When wolframite-type GaO4Ta [P2/c] (+1% biaxial strain in the (001) plane) is calculated with GGA-PBEsol, the me* is 0.90 m0.

When RbBe2B2O4(BO3) [Pmn21] is calculated with r²SCAN, the NLO coefficient d_powder is 0.29 pm/V, the largest nonlinear optical coefficient d with fundamental and second harmonic polarised in the same direction is 0.61 pm/V and the Miller coefficient is 0.102 pm/V.

When NiPt3 [P-3m1] is calculated with r²SCAN, the volume is 14.4 Å3/atom.

When P4Pa3 [I-43d] is calculated with r²SCAN, the elastic modulus c11 is 222 GPa, the elastic modulus c12 is 89.5 GPa and the elastic modulus c44 is 65.4 GPa.

When HgLaRh [Cmcm] is calculated with r²SCAN, the principal EFG component Vzz at the La site is -3.65 ×10²¹ V/m², the unsigned quadrupole coupling constant (QCC) of La is 18.2 MHz, the principal EFG component Vzz at the Rh site is -11.3 ×10²¹ V/m² and the EFG asymmetry parameter η at the Rh site is 0.79.

When ZrPdIn5 [P4/mmm] is calculated with r²SCAN, the bare intraband plasma frequency ħω_p is 4.90 eV, the lowest of the three principal unscreened plasma energies is 3.46 eV, the lowest plasmon excitation energy is 12.08 eV, the −ε′/ε″ (633 nm) is 0.02, the solar absorptivity of the opaque material is 37 % and the fraction of daylight transmitted by a 10-nm-thick film is 17 %.

When InRh5S8 [F-43m] is calculated with r²SCAN, the net magnetization is 0.092 T and the degree of spin polarisation at the Fermi energy is -99 %.

When CrO6SbTi [P4_2nm] is calculated with r²SCAN+U and HSE06, the maximum thickness-shear electromechanical coupling coefficient k² is 1.2 %, the largest effective e31 of a substrate-clamped film is 0.60 C/m2 and the energy-harvesting figure of merit FOM_max is 2.2 GPa.

When AlGa2PO7 [Cm] is calculated with DFT-LDA (remark: doubtful), the harmonic mean of the directional hole effective masses is 2.457 m0.

When Bi2MgMnO6 [R3] is calculated with r²SCAN+U, the largest on-site spin moment (sphere-integrated) is 2.59 Bohr magnetons.

When F-43m ZnSe(110) on P31c Si3N4(10-10) is calculated with r²SCAN+rVV10 with HSE06 band edges, the valence band offset Ev(film) − Ev(substrate) is 1.77 eV and the conduction band offset Ec(film) − Ec(substrate) is -2.03 eV.

When Ba3S6ScY [R-3c] is calculated with r²SCAN+rVV10, the mean net atomic charge of Ba from Bader analysis is 1.49 e, the mean net atomic charge of Y from Bader analysis is 1.99 e, the mean net atomic charge of Sc from Bader analysis is 1.85 e and the mean net atomic charge of S from Bader analysis is -1.39 e.

We ran HSE06 + spin-orbit coupling on NbPt2Sn2Y [Pmn2_1] and found that its σa/τ (undoped, 600 K) is 0.0013 ×10¹⁸ per Ω m s, its σa/τ (undoped, 900 K) is 0.046 ×10¹⁸ per Ω m s, its conductivity-to-relaxation-time ratio (undoped, b direction, 600 K) is 0.00023 ×10¹⁸ per Ω m s, its conductivity-to-relaxation-time ratio (undoped, b direction, 900 K) is 0.0077 ×10¹⁸ per Ω m s, its intrinsic electrical conductivity in the c direction divided by the relaxation time at 600 K is 0.00093 ×10¹⁸ per Ω m s and its intrinsic electrical conductivity in the c direction divided by the relaxation time at 900 K is 0.034 ×10¹⁸ per Ω m s.

We ran r²SCAN with HSE06 band edges on Zr on La's site in Ca2LaNbO6 [R3] (in the growth that favours it most) (remark: further charges may be stable) and found that its energy of formation for net charge +1 with the electron chemical potential at the VBM is -3.63 eV.

We ran r²SCAN+rVV10 on Cmcm BaPdS2(110) on Fm-3m NaCl(110) and found that its separation work is 0.315 J/m², its d_min (film–substrate) is 2.92 angstrom and its interfacial dipole energy is -0.162 eV.

We ran r²SCAN + spin-orbit coupling on Ag2CrO4 [Fd-3m] (remark: The undoped crystal's own electrons and holes change the coefficient by 10 μV/K or more up to 10¹⁸ per cm³ at 900 K, and the second set's often at heavier doping and lower temperature too. Those values hang on the gap, and on giving electrons and holes the same relaxation time. r2SCAN usually makes a gap too narrow. HSE06 gives these bands a gap of 2.42 eV) and found that its S_undoped(900 K) is 19 μV/K.

We ran HSE06 + spin-orbit coupling on Bi2TeS2 [R3m] and found that its Seebeck coefficient at zero doping and 300 K with 1/τ(E) ∝ DOS(E) is -436 μV/K, its Seebeck coefficient at zero doping and 600 K with 1/τ(E) ∝ DOS(E) is -274 μV/K and its Seebeck coefficient at zero doping and 900 K with 1/τ(E) ∝ DOS(E) is -195 μV/K.

When Hf3PtSe7Te [P3m1] is calculated with rev-vdW-DF2, the formation energy per atom is -1.09 eV per atom.

We ran r²SCAN on ordered Si2.5Ge1.5C [R3m] (at 2 GPa) and found that its lattice parameter a is 3.552 angstrom, its unit-cell parameter c is 44.63 angstrom, its density is 3.907 g/cm^3, its average nearest-neighbour interatomic distance is 2.093 angstrom, its shortest Ge nearest-neighbour distance is 2.271 angstrom and its maximum first-shell bond length around germanium is 2.360 angstrom.

When hole-type charge carriers in AgCuGeHgS4 [I-4] is calculated with r²SCAN + spin-orbit coupling (remark: The undoped crystal's own electrons and holes change the coefficient by 10 μV/K or more up to 10¹⁸ per cm³ at 300 K, up to 10¹⁹ at 600 K and up to 10²⁰ at 900 K, and the second set's often at heavier doping and lower temperature too. Those values, of which some even have their sign reversed, hang on the gap, and on giving electrons and holes the same relaxation time. r2SCAN usually makes a gap too narrow. HSE06 gives these bands a gap of 1.03 eV), the Seebeck coefficient at 600 K and a carrier concentration of 1e+18 cm⁻³ is -120 μV/K, the Seebeck coefficient at 600 K and a carrier concentration of 1e+19 cm⁻³ is 338 μV/K, the Seebeck coefficient at 600 K and a carrier concentration of 1e+20 cm⁻³ is 311 μV/K and the Seebeck coefficient at 600 K and a carrier concentration of 1e+21 cm⁻³ is 146 μV/K.

When Ca5Sb3O [I4/mcm] is calculated with r²SCAN+rVV10, the dω/dP of the highest-frequency phonon is 7.3 cm-1/GPa, the Grueneisen coefficient of the highest-lying vibrational mode is 0.75, the minimum Grüneisen coefficient of vibrational modes with wavenumbers of at least 50 cm-1 is 0.44 and the bulk modulus (K) is 45 GPa.

We ran r²SCAN on BiSnTi [Fddd] and found that its compression modulus is 82 GPa.

We ran r²SCAN + spin-orbit coupling on holes in BaMo2O4(PO4)2 [P21/c] (remark: The holes are so heavy that they may hop rather than move in bands, which the calculation assumes) and found that its maximum PF/τ at room temperature is 8.7 ×10¹⁰ W/(m K² s), its maximum PF/τ at 600 K is 10 ×10¹⁰ W/(m K² s) and its maximum PF/τ at 900 K is 10 ×10¹⁰ W/(m K² s).

We ran r²SCAN+rVV10 on a film of InSbS3(001) on ZrS2(0001) and found that its separation work is 0.21 J/m², its d_min (film–substrate) is 3.26 angstrom and its interfacial dipole energy is -0.03 eV.

We ran r²SCAN+rVV10 on LaRuPb [P4/nmm] and found that its DOS within ~0.2 eV of EF is 0.956 states/eV per atom.

We ran TM on Hg2Mg4STe5 [P3m1] (at 1 GPa) and found that its volume is 24.7 Å3/atom.

When AgGa2Sc2 [C2/m] is calculated with r²SCAN, the Sc 3d partial density of states at the Fermi level per eV per Sc atom is 0.84, the Ag 4d partial density of states at the Fermi level per eV per Ag atom is 0.063, the Ga 4s partial density of states at the Fermi level per eV per Ga atom is 0.014 and the Ga 4p partial density of states at the Fermi level per eV per Ga atom is 0.30.

When Fe2RbSe3 [Cmcm] is calculated with r²SCAN+rVV10, the Se a-axis RMS displacement at 298 K is 0.136 angstrom, the b-axis RMS displacement of Se at 298 K is 0.148 angstrom and the r.m.s. amplitude of thermal vibration of Se along the c-axis at T = 298 K is 0.117 angstrom.

When C22H20Mn2N4O12P2 [P-1] is calculated with HSE, the calculated bandgap energy is 3.03 eV.

When N_O in O9Se2V2 [P2_1/c] (site 4e at 0.06 0.54 0.84) is calculated with r²SCAN+rVV10 with HSE06 band edges (remark: further charges may be stable), the zero-phonon line energy E_ZPL for capture of a hole by the defect with charge -1 is 1.88 eV, the relaxation energy for hole capture in charge state -1 is 0.90 eV, the average phonon energy for hole capture in charge state -1 is 59 meV, the lower limit of the Huang-Rhys parameter for hole capture at q = -1 is 15.3, the classical barrier ΔEb for non-radiative hole capture in the -1 charge state is 0.27 eV and the free-to-bound emission peak (radiative hole capture, initial q = -1) is 0.98 eV.

When AgNCO [P21/m] is calculated with r²SCAN+D3(BJ), the lowest photon energy hν with α ≥ 10 μm⁻¹ is 3.179 eV, the reflectivity R(λ = 589 nm) is 15.13 %, the n at 589 nm is 2.273, the extinction coefficient at 589 nm is 0.000, the n at 193 nm is 1.401 and the extinction coefficient at 193 nm is 1.065.

When free carriers (electrons) in HfRu2Si [Fm-3m] is calculated with HSE06 + spin-orbit coupling, the Seebeck coefficient at room temperature and a carrier concentration of 1e+18 cm⁻³ is -686 μV/K, the Seebeck coefficient at room temperature and a carrier concentration of 1e+19 cm⁻³ is -487 μV/K, the Seebeck coefficient at room temperature and a carrier concentration of 1e+20 cm⁻³ is -291 μV/K and the Seebeck coefficient at room temperature and a carrier concentration of 1e+21 cm⁻³ is -110 μV/K.